First-principles data

VWSe₄ (#187) by r2SCAN+rVV10 => unit cell volume (6 atoms) 123.6 Å³, volume per atom 20.60 Å³
PbGd₂I₂ (#164) by r2SCAN+rVV10 => unit-cell volume 181.8 Å³, number of formula units Z 1
Pd5Pb (R32) by OFR2 => unit cell volume (hexagonal axes, Z = 3) 285.6 Å³
CuHgCdInS₄ (#82) by r2SCAN+rVV10 => conventional cell volume 368.5 Å³, number of atoms in the cell 16
Hf2N (P42/mnm) by PET-OMAD-S (machine-learned potential) => unit cell volume 90.61 Å³, number of atoms in the cell 6, volume per atom 15.10 Å³
Cr₄GaAlC₂ (#187) by DFT (r2SCAN) => volume of the conventional unit cell 90.40 Å³, number of formula units Z 1
9R-ZnS by DFT-LDA => unit cell volume (hexagonal axes) 336.8 Å³, number of formula units Z 9
GaPbTe (#166) by DFT-LDA => unit cell volume (hexagonal axes) 552.4 Å³, number of atoms in the cell 18
MoSiB₄ (#71) by PET-OMat-S (machine-learned potential) => cell volume V 104.4 Å³, number of atoms in the cell 12
B2 TiCo by PET-OMat-S (machine-learned potential) => unit cell volume 26.53 Å³, number of formula units Z 1
Ni3PdTl8 (Pm-3m) by DFT (r2SCAN) => unit cell volume (Z = 1) 269.3 Å³
rutile SnO₂ by DFT (r2SCAN) => volume of the conventional unit cell (6 atoms) 72.87 Å³